Computed values

With r²SCAN, we obtain for Ca2IrCuGa (Imm2) an Ir 5d PDOS per atom integrated over occupied states of 8.5, an occupied Ir 5d band center relative to the Fermi level of -2.35 eV, a Cu 3d PDOS per atom integrated over occupied states of 9.8, an occupied Cu 3d band center relative to the Fermi level of -3.20 eV, a Ga 4s PDOS per atom integrated over occupied states of 1.5 and an occupied Ga 4s band center relative to the Fermi level of -6.62 eV.

Calculations on La2Rh2Al (Cmce) with r²SCAN yield a bulk modulus K of 82 GPa.